Computed values

Crystal  Symmetry  System  Functional  Remark  Result
Sr2YSbO6  P21/c  Sr on Y's site  r2SCAN with HSE06 band edges  -  emission width at 300 K (electron capture at charge 0) 0.74 eV
rhombohedral YOF  R-3m  interstitial Fe  r2SCAN with HSE06 band edges  further charges may be stable  emission width at 300 K (electron capture at charge +2) 0.62 eV
Li2KAsSe4  I-42m, #121  point defect V_Se  r2SCAN+rVV10 with HSE06 band edges  further charges may be stable  emission width at 300 K (electron capture at charge +1) 0.44 eV
zinc blende BP  -  point defect V_B  r2SCAN with HSE06 band edges  further charges may be stable  emission width at 300 K (hole capture at charge -1) 0.21 eV
Sr2OCN2  R-3m, #166  point defect Sr_i  r2SCAN with HSE06 band edges  further charges may be stable  emission width at 300 K (hole capture at charge +1) 0.50 eV
zinc blende CdS  F-43m, #216  point defect Ti_i  r2SCAN with HSE06 band edges  further charges may be stable  emission width at 300 K (hole capture at charge +2) 0.46 eV
ZnCaO2  Pna21, #33  point defect V_O, Wyck. 4a, frac. coords. 0.1 0.14 0.45  r2SCAN with HSE06 band edges  further charges may be stable  emission width at 300 K (hole capture at charge +1) 0.58 eV
ScKO2  R-3m, #166  point defect F_O  r2SCAN with HSE06 band edges  further charges may be stable  emission width at 300 K (hole capture at charge 0) 0.58 eV
orthorhombic ZnSb  Pbca  N on Sb's site  r2SCAN with HSE06 band edges  -  emission width at 300 K (hole capture at charge -1) 0.18 eV
ZnHgMg2S4  I-42m, #121  point defect V_Mg  r2SCAN with HSE06 band edges  further charges may be stable  emission width at 300 K (electron capture at charge -1) 0.45 eV
kyanite (Al2SiO5)  P-1  P on Si's site, site 2i at 0.21 0.7 0.07  r2SCAN with HSE06 band edges  -  emission width at 300 K (hole capture at charge -1) 1.09 eV
BaZnO2  P3121  N on O's site  r2SCAN with HSE06 band edges  -  emission width at 300 K (hole capture at charge -1) 0.50 eV